Computed values

Crystal; Symmetry; Method; Result
tetragonal Ba8ZrTi7O24; I4mm; DFT (r2SCAN); "volume of the conventional unit cell 1054 Å³; number of atoms in the cell 80"
monoclinic Zn15In2P12; C2/c; DFT (r2SCAN); "volume of the conventional unit cell 2238 Å³; number of formula units Z 4"
monoclinic Ga3AlO6; Cm; DFT (LDA); "volume of the conventional unit cell 201.4 Å³; number of formula units Z 2"
Li2SrGe; Pmmn; hybrid DFT (HSE06); "volume of the conventional unit cell 184.1 Å³; number of atoms in the cell 8"
lonsdaleite (C); P63/mmc; rSCAN; volume of the conventional unit cell (4 atoms) 22.46 Å³
monoclinic VAsO2; C2/m; r2SCAN+U; "volume of the conventional unit cell 98.40 Å³; number of atoms in the cell 8"
cubic Ac2CoMnO6; Fm-3m; r2SCAN+U; "volume of the conventional unit cell 490.0 Å³; number of formula units Z 4; volume per atom 12.25 Å³"
SrNb2O6; P-31m; MACE-MPA-0 (machine-learned potential); "volume of the conventional unit cell (Z = 1) 135.4 Å³; volume per atom 15.05 Å³"
hexagonal ScPdGa; P-62m; DFT-PBEsol; "volume of the conventional unit cell 151.2 Å³; number of atoms in the cell 9; volume per atom 16.80 Å³"
Rb2Cd3Br8; C2/m; r2SCAN+rVV10; "volume of the conventional unit cell 901.7 Å³; number of formula units Z 2"
orthorhombic LaCo5As3; Cmcm; DFT (r2SCAN); "volume of the conventional unit cell (Z = 4) 533.2 Å³; volume per atom 14.81 Å³"
triclinic PdSiBr7; P-1; r2SCAN+rVV10; volume of the conventional unit cell (18 atoms) 547.2 Å³
monoclinic Nb5VRu4; C2/m; DFT (r2SCAN); "volume of the conventional unit cell 314.4 Å³; number of atoms in the cell 20; volume per atom 15.72 Å³"
tetragonal MoPt; P4/mmm; DFT-PBEsol; volume of the conventional unit cell (2 atoms) 29.79 Å³
hexagonal Zr4C2AsSe; P-6m2; MACE-MPA-0 (machine-learned potential); "volume of the conventional unit cell 132.7 Å³; number of formula units Z 1"
CaZnGa2Al; F222; DFT (LDA); "volume of the conventional unit cell 359.7 Å³; number of formula units Z 4"